DFT results

1. Cu₁₉Ge₁₆ (space group P1, triclinic): r2SCAN meta-GGA unit cell volume 518.4 Å³, number of atoms in the cell 35
2. Rb4IrAuC4 (space group P-3m1): MACE-MPA-0 (machine-learned potential) volume of the conventional unit cell (Z = 1) 269.5 Å³
3. HgMg5S4Te2 (space group R3): DFT (PBEsol) conventional cell volume (hexagonal axes) 939.8 Å³, number of atoms in the cell 36
4. MnGa (space group Cmcm, orthorhombic): r2SCAN meta-GGA unit cell volume (8 atoms) 117.2 Å³